Formula & Space group & Method & Calculated energy band gap [eV] \\
\hline
triclinic C$_{15}$H$_{13}$MnN$_{2}$O$_{4}$ & P$\bar{1}$ & HSE & 3.1 \\